Computed values

When BaMo2As2 in P4/mbm is calculated with r2SCAN, the volume of the conventional unit cell (10 atoms) is 218.6 Å³.

We ran rev-vdW-DF2 on alpha-NaOH and found that its cell volume V (12 atoms) is 129.5 Å³.

We ran r2SCAN on tetragonal Mg2GeTe4 in I-42m and found that its cell volume V (Z = 2) is 494.5 Å³ and its volume per atom is 35.32 Å³.

When monoclinic CrMnF6 in P21/c is calculated with r²SCAN+U, the unit cell volume is 193.1 Å³ and the number of formula units Z is 2.

We ran CHGNet 0.3.0 (machine-learned potential) on tetragonal SrCaO4 in I422 and found that its unit cell volume is 151.5 Å³, its number of formula units Z is 2 and its volume per atom is 12.63 Å³.

We ran r2SCAN on tetragonal Be3LiO2F3 in I-4m2 and found that its unit cell volume is 145.3 Å³ and its number of atoms in the cell is 18.

We ran r²SCANh on tetragonal GaGeAs in P41212 and found that its unit cell volume (Z = 8) is 563.8 Å³.

When CrFeRhGe in F-43m is calculated with MACE-MPA-0 (machine-learned potential), the conventional cell volume (16 atoms) is 210.2 Å³ and the volume per atom is 13.14 Å³.